DFT results

When Hg3SiS2F6 (β, hexagonal) is measured, the density is 6.82 g/cm³ (calculated from lattice parameters, X-ray). Calculations on Hg$_{3}$SiS$_{2}$F$_{6}$ (P$\bar{3}$m1) with r2SCAN+rVV10 yield a theoretical density of 6.59 g/cm^3, an energy above the convex hull of competing phases of 52 meV atom⁻¹ and a cohesive energy E$_{c}$ of 3.51 eV per atom.
With DFT-r2SCAN, we obtain for BaSrIn2Se5 (Pbca) a theoretical density of 5.18 g/cm^3, an energy above the convex hull of competing phases of 29 meV atom⁻¹ and a cohesive energy E$_{c}$ of 3.85 eV per atom.
Calculations on Y$_{2}$ErZn$_{6}$Al$_{6}$ (Fmmm) with DFT-PBEsol yield a theoretical density of 5.563 g/cm^3, an average nearest-neighbour interatomic distance of 2.583 angstrom, a unit-cell edge length a of 5.721 angstrom, a b lattice parameter of 10.93 angstrom, a lattice parameter c of 17.17 angstrom and an average distance from the Er site to its 16 nearest neighbors of 3.248 angstrom.
In the lab, ScRu (Pm-3m) shows a density of 7.4 g/cm³ (B2). With DFT-PBEsol, we obtain for CsCl-type ScRu a theoretical density of 7.64 g/cm^3, an energy above the convex hull of competing phases of -27 meV atom⁻¹ and a DOS at the Fermi level of 0.95 per eV per atom.
With DFT-HSE06, we obtain for Cs$_{2}$Hg$_{2}$Se$_{3}$ (C2/m) a theoretical density of 5.882 g/cm^3, an average nearest-neighbour interatomic distance of 2.894 angstrom, a unit-cell edge length a of 15.27 angstrom, a b lattice parameter of 4.498 angstrom, a lattice parameter c of 9.188 angstrom and a conventional unit cell angle β of 126.0 degrees.
Calculations on Y$_{2}$HfS$_{5}$ (Pnma) with r2SCAN+rVV10 yield a theoretical density of 5.36 g/cm^3, an energy above the convex hull of competing phases of -13 meV atom⁻¹ and a cohesive energy E$_{c}$ of 6.05 eV per atom.
With DFT-r2SCAN, we obtain for SrLaAl (Pnma) a theoretical density of 4.25 g/cm^3, an energy above the convex hull of competing phases of 71 meV atom⁻¹, a cohesive energy E$_{c}$ of 3.35 eV per atom and a DOS at the Fermi level of 0.16 per eV per atom.
Calculations on Sr$_{3}$Al$_{2}$Sn$_{4}$ (C2/m) with DFT-r2SCAN yield a theoretical density of 4.91 g/cm^3, an energy above the convex hull of competing phases of 4 meV atom⁻¹, a cohesive energy E$_{c}$ of 3.40 eV per atom and a DOS at the Fermi level of 0.07 per eV per atom.
With DFT-HSE06, we obtain for ScNbS$_{4}$ (P2/c) a theoretical density of 3.645 g/cm^3, an average nearest-neighbour interatomic distance of 2.427 angstrom, a unit-cell edge length a of 6.176 angstrom, a b lattice parameter of 6.352 angstrom, a lattice parameter c of 6.418 angstrom and a conventional unit cell angle β of 105.7 degrees.
With DFT-r2SCAN, we obtain for La$_{2}$Pt$_{4}$Ga$_{3}$Al (P$\bar{4}$m2) (remark: elastically unstable) a theoretical density of 11 g/cm^3.
Calculations on CrV$_{7}$Si$_{3}$BO$_{16}$ (R3m) with DFT-r2SCAN yield a theoretical density of 4.78 g/cm^3, an energy above the convex hull of competing phases of 69 meV atom⁻¹ and a cohesive energy E$_{c}$ of 6.17 eV per atom.
With r2SCAN+rVV10, we obtain for a-SnO$_{2}$–In$_{2}$O$_{3}$–Ga$_{2}$O$_{3}$ (54 mol% SnO$_{2}$, 24.8 mol% In$_{2}$O$_{3}$, 21.2 mol% Ga$_{2}$O$_{3}$) (remark: a learned potential made the glass) a density (d) of 6.409 g/cm^3, a Young's modulus (Y) of 123 GPa, an average cation CN of 5.51, an average distance between bonded atoms of 2.058 angstrom and an E$_{form}$ of -1.83 eV per atom.
With DFT-r2SCAN, we obtain for La$_{2}$MgO$_{4}$ (C2/m) a theoretical density of 5.80 g/cm^3 and a cohesive energy E$_{c}$ of 6.27 eV per atom.
Calculations on SrB$_{2}$O$_{3}$F$_{2}$ (P31m) with rev-vdW-DF2 yield a theoretical density of 4.10 g/cm^3 and an energy above the convex hull of competing phases of 15 meV atom⁻¹.
With r2SCAN+rVV10, we obtain for ErPdSb (F$\bar{4}$3m) a theoretical density of 9.61 g/cm^3 and an energy above the convex hull of competing phases of -155 meV atom⁻¹.
When PtS2 (P-3m1) is measured, the density is 7.66 g/cm³ (298 K). Calculations on PtS2 (R-3m) with r2SCAN+rVV10 (remark: elastically unstable) yield a theoretical density of 6.47 g/cm^3.
Calculations on V$_{3}$Mo$_{3}$Si$_{2}$ (R32) with DFT-r2SCAN yield a theoretical density of 7.58 g/cm^3, an energy above the convex hull of competing phases of -23 meV atom⁻¹, a cohesive energy E$_{c}$ of 5.53 eV per atom and a DOS at the Fermi level of 0.38 per eV per atom.
With r2SCAN+rVV10, we obtain for amorphous Ge26Se50Te24 (remark: a learned potential made the glass) a mass per unit volume of 4.64 g/cm^3.
Calculations on AgZn$_{2}$GaS$_{4}$ (I$\bar{4}$2m) with DFT-r2SCAN yield a theoretical density of 4.42 g/cm^3, an energy above the convex hull of competing phases of 10 meV atom⁻¹ and a cohesive energy E$_{c}$ of 3.36 eV per atom.
Calculations on MnIr$_{4}$Al$_{5}$ (P4/mmm) with DFT-PBEsol yield a theoretical density of 12.14 g/cm^3, an average nearest-neighbour interatomic distance of 2.556 angstrom, a unit-cell edge length a of 2.966 angstrom, a lattice parameter c of 14.91 angstrom and an average distance from the Ir site to its 8 nearest neighbors of 2.588 angstrom.
Calculations on La$_{2}$Au$_{4}$GaSn$_{3}$ (P$\bar{4}$m2) with DFT-r2SCAN yield a theoretical density of 10.5 g/cm^3.
With r2SCAN+rVV10, we obtain for amorphous Si42Se58 (remark: a learned potential made the glass) a mass per unit volume of 3.14 g/cm^3.
Calculations on In$_{3}$O$_{5}$ (P3) with DFT-r2SCAN yield a theoretical density of 6.87 g/cm^3, an energy above the convex hull of competing phases of 105 meV atom⁻¹, a cohesive energy E$_{c}$ of 4.31 eV per atom and a DOS at the Fermi level of 0.06 per eV per atom.
Calculations on amorphous Sb17Se74Te9 with r2SCAN+rVV10 (remark: a learned potential made the glass) yield a density (d) of 4.848 g/cm^3, a Young's modulus (Y) of 16.7 GPa, an average distance between bonded atoms of 2.545 angstrom and an E$_{form}$ of -0.00902 eV per atom.